Simulation summary

## rock-salt PbSe in Fm-3m
HSE06 + spin-orbit coupling results
undoped Seebeck coefficient with scattering by density of states (300 K): -18 μV/K
undoped Seebeck coefficient with scattering by density of states (600 K): -20 μV/K
undoped Seebeck coefficient with scattering by density of states (900 K): -27 μV/K

## L12 LuAl3 in Pm-3m
HSE06 + spin-orbit coupling results
undoped Seebeck coefficient with scattering by density of states (300 K): 7 μV/K
undoped Seebeck coefficient with scattering by density of states (600 K): 6 μV/K
undoped Seebeck coefficient with scattering by density of states (900 K): 5 μV/K

## HoAgSn in P63mc
r²SCAN + spin-orbit coupling results
remark: The undoped crystal's own electrons and holes change the coefficient by 10 μV/K or more up to 10²⁰ per cm³ at 300 K, up to 10²⁰ at 600 K and up to 10²¹ at 900 K, and the second set's often at heavier doping and lower temperature too. Those values, of which some even have their sign reversed, hang on the overlap, and on giving electrons and holes the same relaxation time. r2SCAN can close a real gap. In the DFT code and without spin-orbit coupling, HSE06 gives these bands no gap
undoped Seebeck coefficient with scattering by density of states (300 K): 7 μV/K
undoped Seebeck coefficient with scattering by density of states (600 K): 15 μV/K
undoped Seebeck coefficient with scattering by density of states (900 K): 17 μV/K

## As2Se3 in R-3m
r²SCAN + spin-orbit coupling results
remark: The undoped crystal's own electrons and holes change the coefficient by 10 μV/K or more up to 10¹⁸ per cm³ at 600 K and up to 10¹⁹ at 900 K, and the second set's often at heavier doping and lower temperature too. Those values, of which some even have their sign reversed, hang on the gap, and on giving electrons and holes the same relaxation time. r2SCAN usually makes a gap too narrow. HSE06 gives these bands a gap of 0.74 eV
undoped Seebeck coefficient with scattering by density of states (300 K): -820 μV/K
undoped Seebeck coefficient with scattering by density of states (600 K): -397 μV/K
undoped Seebeck coefficient with scattering by density of states (900 K): -258 μV/K

## Ag5PTe2S4 in Amm2
HSE06 + spin-orbit coupling results
undoped Seebeck coefficient with scattering by density of states (300 K): -127 μV/K
undoped Seebeck coefficient with scattering by density of states (600 K): -98 μV/K
undoped Seebeck coefficient with scattering by density of states (900 K): -102 μV/K

## gallium(III) telluride in Imm2
HSE06 + spin-orbit coupling results
undoped Seebeck coefficient with scattering by density of states (600 K): -336 μV/K
undoped Seebeck coefficient with scattering by density of states (900 K): -180 μV/K

## Sn3SeS3 in P2_1/m
r²SCAN + spin-orbit coupling results
remark: The undoped crystal's own electrons and holes change the coefficient by 10 μV/K or more up to 10¹⁹ per cm³ at 300 K, up to 10²⁰ at 600 K and up to 10²⁰ at 900 K, and the second set's often at heavier doping and lower temperature too. Those values, of which some even have their sign reversed, hang on the overlap, and on giving electrons and holes the same relaxation time. r2SCAN can close a real gap. HSE06 gives these bands a gap of 0.20 eV
undoped Seebeck coefficient with scattering by density of states (300 K): 5 μV/K
undoped Seebeck coefficient with scattering by density of states (600 K): 46 μV/K
undoped Seebeck coefficient with scattering by density of states (900 K): 50 μV/K

## Al6C3N2 in R-3m
HSE06 + spin-orbit coupling results
undoped Seebeck coefficient with scattering by density of states (300 K): -656 μV/K
undoped Seebeck coefficient with scattering by density of states (600 K): -361 μV/K
undoped Seebeck coefficient with scattering by density of states (900 K): -264 μV/K

## Nb3YS6 in P6_3/mcm
r²SCAN + spin-orbit coupling results
remark: The undoped crystal's own electrons and holes change the coefficient by 10 μV/K or more up to 10¹⁸ per cm³ at 600 K and up to 10¹⁹ at 900 K, and the second set's often at heavier doping and lower temperature too. Those values hang on the gap, and on giving electrons and holes the same relaxation time. r2SCAN usually makes a gap too narrow. HSE06 gives these bands a gap of 0.85 eV
undoped Seebeck coefficient with scattering by density of states (300 K): 466 μV/K
undoped Seebeck coefficient with scattering by density of states (600 K): 246 μV/K
undoped Seebeck coefficient with scattering by density of states (900 K): 156 μV/K

## Ba3IrC3N3 in P6_3/m
HSE06 + spin-orbit coupling results
undoped Seebeck coefficient with scattering by density of states (600 K): -942 μV/K
undoped Seebeck coefficient with scattering by density of states (900 K): -636 μV/K